Computed values

When Na17Li3H2(CH3)2(CN2)8 (P1, triclinic) is calculated with r2SCAN+rVV10, the unit cell volume (54 atoms) is 636.7 Å³.

We ran r²SCAN on TaN (P6_3mc, hexagonal) and found that its unit cell volume (4 atoms) is 51.79 Å³.